According to DFT-PBEsol, V5Re6Si [Cmmm] (lattice fixed to that of V5Mn6Si) has an electronic density of states near the Fermi level (within about 0.4 eV) of 0.454 states/eV per atom.
At the DFT-HSE06 level, NaNdGa4Se8 [Fddd] (remark: 4f levels left out) shows a calculated minimum direct band gap of 2.39 eV.
According to r2SCAN+rVV10, Ba2GeTe2S2 [P21/m] has a formation energy per atom of -1.5 eV/atom.
According to DFT-r2SCAN, Hf4Al4C7 [P-3m1] has a bulk modulus B of 211 GPa.
At the DFT-r2SCAN level, La2Ni2Al [P4/mbm] shows a DOS at the Fermi level of 0.70 per eV per atom.
At the MACE-MPA-0 (machine-learned potential) level, Ba2PtCuSb2 [P-6m2] shows a stiffness matrix element C44 of 25.36 GPa, a Poisson's ratio from the Hill-averaged bulk and shear moduli of 0.275, a polycrystalline longitudinal elastic wave velocity v_l of 3.411 km s⁻¹, a S-wave velocity of the polycrystalline material of 1.899 km s⁻¹ and a Debye temperature from elastic wave velocities of 203.0 K.
At the r2SCAN+U level, Ca2WMoO6 [P21/c] shows a cell volume per atom of 12 A^3/atom.
According to DFT-r2SCAN, HfZr32Te31 [Cm] has a cell volume per atom of 25 A^3/atom.
At the DFT-r2SCAN level, Ta6NiRu [Pm-3] shows a formation energy per atom of -0.2 eV/atom.
At the DFT-r2SCAN level, CaRu2O6 [Pnma] shows a Pugh's ratio B/G of 1.76, a longitudinal speed of sound of 7.02 km s⁻¹, a shear-wave speed c_s of 3.99 km s⁻¹, a Debye-averaged speed of sound of 4.43 km s⁻¹, a Debye temperature T_D of 583 K and a theoretical minimum κ_L of 1.6 W/m-K.
According to r2SCAN+rVV10, YMnB [P4/nmm] has a real permittivity ε′ at 633 nm of 1.1 and an ε″(633 nm) of 13.
At the DFT-HSE06 level, Li_{i} in PoO2 [Fm-3m] shows an E(+/0) - E_VBM of 2.58 eV and a donor ionization energy (+/0) of 0.00 eV.
According to DFT-r2SCAN, YZrPt6 [P4/mmm] has an yttrium 4d occupation number per atom of 2.2, an Y 4d-band center vs. E_F (occupied states) of -3.44 eV, a zirconium 4d occupation number per atom of 2.9, a Zr 4d-band center vs. E_F (occupied states) of -3.66 eV, a platinum 5d occupation number per atom of 9.0 and a Pt 5d-band center vs. E_F (occupied states) of -3.31 eV.
At the DFT-PBEsol level, Pb3GeO5 [P-43m] shows an orientationally averaged effective hole mass (harmonic average) of 0.708 m₀.
At the r2SCAN+U level, CaMn4O6 [P21] shows a mean atoms-in-molecules (AIM) charge on Ca of 1.58 e, a mean atoms-in-molecules (AIM) charge on Mn of 1.64 e and a mean atoms-in-molecules (AIM) charge on O of -1.35 e.
At the DFT-PBE level, Tb2Ni2Sn [P4/mbm] shows a formation energy per atom of -0.6 eV/atom.
At the DFT-r2SCAN level, Co2Ni3Pt2 [C2/m] shows a DOS at the Fermi level of 0.73 per eV per atom.
At the HSE06+D3 level, inverse spinel CoFe2O4 [Imma] (remark: D3 may have made this false) shows a length of lattice vector a of 5.901 Å, a lattice parameter b of 5.858 Å and a c-axis lattice parameter of 8.350 Å.
At the DFT-r2SCAN level, Sc5ZrPd4 [P4/mmm] shows an optical reflectivity R at 450 nm of 37 %, an optical reflectivity R at 550 nm of 50 %, an optical reflectivity R at 633 nm of 60 % and an optical reflectivity R at 650 nm of 61 %.
According to DFT-r2SCAN, Rh2NiGe [Fmmm] has a rhodium 4d occupation number per atom of 8.4, a Rh 4d-band center vs. E_F (occupied states) of -2.80 eV, a nickel 3d occupation number per atom of 8.7, a Ni 3d-band center vs. E_F (occupied states) of -2.01 eV, a germanium 4s occupation number per atom of 1.4 and a Ge 4s-band center vs. E_F (occupied states) of -9.79 eV.
According to r2SCAN+rVV10, TiSi(110) deposited on ZrSi2(001) has a work of interfacial separation of 2.24 J m⁻², a minimum distance across the interface d_min of 2.34 Å and a junction contact potential of -0.319 eV.
According to r2SCAN with HSE06 band edges, H_{i} in CaMg2As2 [P-3m1] (growth conditions giving the lowest defect formation energy) has a defect formation energy E^f for a mid-gap Fermi level of 1.98 eV.
At the DFT-r2SCAN level, Zn3BeO4 [I-42m] (for T = 300 K) shows a phonon thermal conductivity of 23 W/m-K, a lattice contribution to thermal conductivity in the isotopically pure limit of 25 W/m-K, a lattice thermal conductivity of a polycrystal with 100 nm grains of 11 W/m-K, a thermal diffusivity due to phonons of 7.8 mm²/s, a heat capacity at constant volume (C_v) of 2.95 MJ/(m³ K) and a heat-capacity-weighted anharmonic linewidth-to-frequency ratio in percent of 0.90.
According to r2SCAN+rVV10 and r2SCAN, HgCdAsBr [Pmma] has an electron Fröhlich coupling constant of 0.756, an e⁻ polaron binding energy of 11 meV, an electron polaron mass of 0.20 m₀ and a ⟨ħω_LO⟩ of 15 meV.
According to WC, CuO [R3m] (+2.4% equibiaxial strain in (0001), other strain components zero) has an electronic density of states near the Fermi level (within about 0.2 eV) of 1.261 states/eV per atom.
According to DFT-r2SCAN, Hf3Au2In3 [P-62m] has an EFG V_zz (Hf) of 18.7 ×10²¹ V/m², an abs(C_Q) for Hf of 1523 MHz, an EFG V_zz (In) of -8.97 ×10²¹ V/m² and an indium electric field gradient (EFG) asymmetry parameter of 0.90.
According to DFT-r2SCAN, ScCuOSe [P4/nmm] (remark: doubtful) has an orientationally averaged effective hole mass (harmonic average) of 0.616 m₀.
At the DFT-r2SCAN level, Ni2Mn8N9 [Cmmm] shows a theoretical density of 6.42 g/cm^3, a ΔE vs. competing phases of 42 meV per atom, a cohesive energy of 4.57 eV/atom and a density of states at the Fermi level of 0.28 per eV per atom.
At the DFT-r2SCAN level, CaAg2RuF8 [P2/m] shows a critical temperature for antiferromagnetic order of 7.0 K, a mean-field critical temperature of 10 K, a Curie–Weiss temperature of -5.2 K, an energy span of the magnon dispersion of 3.4 meV, a spin-wave velocity v_sw (maximum) of 1.9 km s⁻¹ and a minimum magnon velocity v_min of 0.76 km s⁻¹.
At the r2SCAN+rVV10 level, SrGaAs [Pnma] shows a cell volume per atom of 26 A^3/atom.
At the r2SCAN+U level, CuMg2Nb2O8 [C2/c] shows a net magnetization of 0.1 μ_B/atom.
According to DFT-r2SCAN, amorphous CaZrO3 on top of 4H-SiC (remark: a learned potential made the glass) has an insulator density of 4.048 g/cm^3 and an optical dielectric constant of the insulator of 3.629.